Computed values

Task: estimate the r2SCAN meta-GGA result for the (001) surface of tetragonal SrZrO3 (I4/mcm) (ending in ZrO2 over SrO, from the bulk band edges).
Answer: surface ionization energy 5.52 eV

Q: What does DFT (PBEsol) give for KYSeS (#12) (remark: doubtful: it relaxed to a cell whose proportions differ from the given one's by over 8%)?
A: The longitudinal sound speed in the polycrystalline material is 4.441 km s⁻¹, the transverse wave speed cT in a polycrystalline solid is 2.535 km s⁻¹ and the Debye temperature ΘD from the average sound velocity is 279.8 K.